Computed values

Formula; Space group; Theory; Remark; Result
Ru3Th2La; Pmmn; r²SCAN; -; "unit cell volume 540.5 Å³; number of atoms in the cell 24"
PbCd5Te2S4; P1; GGA-PBEsol; -; unit-cell volume (12 atoms) 344.8 Å³
InNa2Cl5; Cmcm; r2SCAN+rVV10; -; "cell volume V 887.4 Å³; number of formula units Z 4; volume per atom 27.73 Å³"
Nb2WVO8; Cmmm; GGA-PBEsol; "not the ground state; doubtful"; "conventional cell volume 266.0 Å³; number of formula units Z 2"
ZnCaAsI; R-3m; r2SCAN+rVV10; -; volume of the unit cell (hexagonal axes, Z = 6) 651.6 Å³
ZnGa2Po2Te2; C2; GGA-PBEsol; -; "volume of the conventional unit cell (Z = 2) 432.2 Å³; volume per atom 30.87 Å³"
cuprostibite (dicopper antimonide); -; GGA-PBE; -; cell volume V (Z = 2) 99.52 Å³
UPSe; P4/nmm; BEEF-vdW; -; "unit cell volume 129.7 Å³; number of atoms in the cell 6"
MgNa2C4; I-4m2; r²SCAN; -; "unit cell volume (Z = 2) 267.7 Å³; volume per atom 19.12 Å³"
BiScO4; I-4; SevenNet-l3i5+D3(BJ) (machine-learned potential); -; "volume of the conventional unit cell 340.0 Å³; number of atoms in the cell 12"
Ni3Rh2; R-3m; r²SCAN; doubtful; unit cell volume (hexagonal axes, 15 atoms) 182.2 Å³
ZnBe2SSe2; Cmc21; GGA-PBEsol; -; "cell volume V 420.7 Å³; number of atoms in the cell 24"
Ru2Sc3; P63/m; r²SCAN; -; "volume of the unit cell 197.0 Å³; number of atoms in the cell 10"
L21 AlMnCu2; -; r²SCAN; -; "conventional cell volume 205.9 Å³; number of atoms in the cell 16; volume per atom 12.87 Å³"
Ni12GaAs3; P4/mmm; r²SCAN; -; unit cell volume (Z = 1) 178.2 Å³
CuMoO3; P-1; r2SCAN+U; -; "unit cell volume (Z = 2) 114.5 Å³; volume per atom 11.45 Å³"
GaBiO3; Pmc21; MACE-MPA-0+D3(BJ) (machine-learned potential); -; "unit cell volume (10 atoms) 131.6 Å³; volume per atom 13.16 Å³"
In3Ta5; Cmmm; HSE12s; -; "volume of the unit cell 303.4 Å³; number of atoms in the cell 16"
PbGeTe2; R3m; r2SCAN+rVV10; -; unit cell volume (hexagonal axes, 12 atoms) 365.4 Å³
zirconium nickel tin half-Heusler; -; OFR2; -; unit-cell volume (Z = 4) 225.8 Å³
Sc3IrAl3Si2; P-62m; GGA-PBE; -; "unit cell volume 155.0 Å³; number of formula units Z 1"
Al2BaSr; Amm2; HSE; -; "cell volume 293.0 Å³; number of formula units Z 2"
In2Zr5N3; R-3m; GGA-PBEsol; -; unit-cell volume (hexagonal axes, 30 atoms) 479.0 Å³
dehydroxylated pyrophyllite (Al2Si4O11); P-1; r2SCAN+D4; -; unit cell volume (Z = 1) 217.8 Å³
TiY2O5; P21/c; r²SCAN; -; unit cell volume (32 atoms) 393.6 Å³
lithium strontium orthosilicate; I-42m; OFR2; -; volume of the unit cell (16 atoms) 176.9 Å³
Zr3PbBa2O9; P4/mmm; GGA-PBEsol; -; "unit cell volume 217.2 Å³; number of atoms in the cell 15"
ordered Cd0.5Hg0.5BeTe2; I-4; HSE; -; unit cell volume (16 atoms) 447.4 Å³
AlCuLi2; F-43m; r²SCAN; -; "cell volume V 217.4 Å³; number of formula units Z 4"
Cu6Pd3Te5; I4/mmm; r2SCAN+rVV10; -; "cell volume (Z = 2) 519.1 Å³; volume per atom 18.54 Å³"
GdGaO3; R3c; r²SCAN; -; volume of the unit cell (hexagonal axes, Z = 6) 335.8 Å³
Ru5CoW2; I4/mmm; OFR2; -; "cell volume V 217.2 Å³; number of formula units Z 2"